{"compound": "LaVO₄", "space_group": "Pban, orthorhombic", "method": "DFT (LDA)", "unit-cell volume [Å³]": 152.8, "number of formula units Z": 2}
{"compound": "TaRh₂B₄", "space_group": "Immm, orthorhombic", "method": "optB88-vdW", "unit-cell volume (14 atoms) [Å³]": 135.1}
{"compound": "ordered Hf₀.₂₅Zr₀.₇₅CoNiIn", "space_group": "P-43m, cubic", "method": "DFT-r2SCAN", "unit-cell volume (16 atoms) [Å³]": 248.9}
{"compound": "TlVO₃", "space_group": "P2₁/m, monoclinic", "method": "DFT-r2SCAN", "unit-cell volume [Å³]": 164.7, "number of atoms in the cell": 10, "volume per atom [Å³]": 16.47}
{"compound": "SrSbO₂Br", "space_group": "Cmcm, orthorhombic", "method": "DFT-r2SCAN", "unit-cell volume [Å³]": 402.0, "number of atoms in the cell": 20}
{"compound": "Cs₄Ag₂PAs", "space_group": "Amm2, orthorhombic", "method": "DFT-r2SCAN", "unit-cell volume [Å³]": 576.6, "number of formula units Z": 2, "volume per atom [Å³]": 36.04}
{"compound": "HfSSe", "space_group": "P3m1, trigonal", "method": "PET-MAD-S 1.6+D3(BJ) (machine-learned potential)", "unit-cell volume [Å³]": 213.2, "number of formula units Z": 3}
{"compound": "ZrMoN₂", "space_group": "P4/mmm, tetragonal", "method": "AM05", "unit-cell volume [Å³]": 43.41, "number of formula units Z": 1}